First-principles data

[r²SCAN+rVV10] amorphous As31Te69 (remark: a learned potential made the glass): harmonic cV at 100 K = 0.181 J g⁻¹ K⁻¹, harmonic cV at 150 K = 0.202 J g⁻¹ K⁻¹, harmonic cV at 200 K = 0.211 J g⁻¹ K⁻¹, harmonic cV at 250 K = 0.215 J g⁻¹ K⁻¹, harmonic cV at 300 K = 0.218 J g⁻¹ K⁻¹, harmonic cV at 400 K = 0.221 J g⁻¹ K⁻¹
[DFT (r2SCAN)] Co8NiPd (P4/m, no. 83): D_calc = 9.23 g/cm³, ΔE vs. competing phases = 53 meV atom⁻¹, cohesive energy = 4.62 eV per atom, DOS at the Fermi level = 0.86 per eV per atom
[DFT (r2SCAN)] Ca4PtAgAu2 (R-3m, no. 166): unscreened plasma frequency = 5.40 eV, square root of the mean-square Fermi velocity = 6.28 ×10⁵ m/s, resistivity–mean free path product (ρλ) = 11.7 ×10⁻¹⁶ Ω m², lowest plasma frequency ωp = 5.33 eV, maximum plasma frequency = 5.44 eV, ρλ along the most favorable axis = 11.6 ×10⁻¹⁶ Ω m²
[DFT (r2SCAN)] non-crystalline InGaZnO4, Cu_i, site-averaged (remark: the same calculation in HSE06 failed its lab check; a learned potential made the glass): (2+/3+) level relative to the valence band maximum = -0.04 eV, (1+/2+) level relative to the valence band maximum = 1.09 eV
[HSE06 with spin–orbit coupling] IrSiS (P21/c, no. 14), n-type carriers: S (600 K, doping 1e+18 cm⁻³) = -710 uV/K, S (600 K, doping 1e+19 cm⁻³) = -512 uV/K, S (600 K, doping 1e+20 cm⁻³) = -315 uV/K, S (600 K, doping 1e+21 cm⁻³) = -129 uV/K
[DFT (PBEsol)] LiYF4 (P4/mmm, no. 123) (remark: doubtful): electron effective mass = 1.07 m_0
[DFT (r2SCAN)] SrMgAg2Ga (Imm2, no. 44): Ag–Ga nearest-neighbor distance = 2.62 Å, Mg–Ag nearest-neighbor distance = 2.78 Å, Sr–Ag nearest-neighbor distance = 3.34 Å
[DFT (PBEsol)] ScMnSn (Pnma, no. 62): formation energy = -0.3 eV per atom
[r²SCAN+rVV10] Sr5As3F (I4/mcm): K0 = 43 GPa
[r²SCAN+rVV10 with HSE06 band edges] cubic Au (100) contact on cubic Ag2O (100) (remark: this method failed a lab check: a barrier's change between two metals on one substrate): n-type SBH = 0.0598 eV, p-type SBH = 0.971 eV
[r²SCAN+U] Na2NiMnO4 (P2/m, no. 10): magnetic moment = 0.1 μ_B/atom
[r²SCAN+D3(BJ)] TaS2 (R-3m), O substituting for S (site 1 of 2), 1 in 16: length of lattice vector a = 3.338 Å, unit-cell edge length c = 36.00 Å, average distance from the dopant site to its 3 nearest neighbors = 2.079 Å, relative change in volume per atom = -1.227 %
[DFT (r2SCAN)] Mg4B6O12Se (I-43m, no. 217), at T = 600 K: lattice thermal conductivity κL = 6.9 W/(m K), lattice thermal conductivity without isotope scattering = 7.0 W/(m K), lattice thermal conductivity at a grain size of 100 nm = 5.0 W/(m K), thermal diffusivity due to phonons = 2.0 mm²/s, CV per unit volume = 3.42 MJ/(m³ K), heat-capacity-weighted relative anharmonic linewidth (% of phonon frequency) = 2.5
[DFT (r2SCAN)] Gd3TaO7 (Pnma): K0 = 136 GPa
[DFT (r2SCAN)] SrRuSi2 (P21/m, no. 11): elastic constant C46 = -5.4 GPa
[DFT (r2SCAN)] Sr2Bi3V3O14 (P-1): density of states effective mass for electrons = 5.2 m_0, NC (300 K) = 3e+20 per cm³, energy separation to the next conduction band = 0.00 eV, mh* = 5.4 m_0, mh* (DOS) = 6.6 m_0, effective density of states in the valence band at 300 K = 4.2e+20 per cm³
[DFT (PBEsol)] Mn2FeAl (P4/mmm, no. 123): D_calc = 6.921 g/cm³, mean nearest-neighbor separation = 2.474 Å, length of lattice vector a = 3.884 Å, unit-cell edge length c = 3.065 Å, average nearest-neighbor distance around Al (CN = 12) = 2.565 Å
[DFT (PBEsol)] Co2FeSi (Fm-3m): electron-phonon resistivity at 300 K along the direction of highest conductivity = 7.02 μΩ cm, mean spin polarisation of the phonon-limited current = 95 %, unsigned mean current spin polarisation with phonon scattering alone = 95 %, phonon-limited current spin polarization P, maximized over direction = 95 %
[hybrid DFT (HSE06)] monoclinic HfO2, Lu_Hf-Ti_Hf (remark: shallow levels aren't counted): highest thermodynamically stable charge state = 2 e, minimum stable charge = -3 e
[DFT (r2SCAN)] Tb2SnS5 (Pbam) (remark: 4f levels left out): energy above the ground-state hull = 8 meV atom⁻¹, D_calc = 5.91 g/cm³, spin-orbit-corrected formation energy per atom = -1.676 eV per atom [experiment: density = 6.002 g/cm³ (orthorhombic, from X-ray cell)]
[DFT (r2SCAN)] TiFe4Zn (F-43m, no. 216) (remark: doubtful: it includes the strain energy of another functional's geometry): formation energy = 0.0 eV per atom
[OFR2] YPd (Cmcm), +2.4% uniaxial strain along [010], other dimensions held: calculated VBM–CBM gap = 0.0 eV
[DFT (r2SCAN)] Ba2AgTaO6 (Fm-3m, no. 225), at T = 600 K: wavenumber below which vibrational modes carry 50% of the heat current = 72 cm-1, wavenumber below which vibrational modes carry 90% of the heat current = 249 cm-1
[rVV10] Ti2PtS4Se2 (C2/m), on the lattice of Sn2PtS4Se2: lowest optical phonon frequency at Γ (imaginary shown as negative) = -47.39 cm-1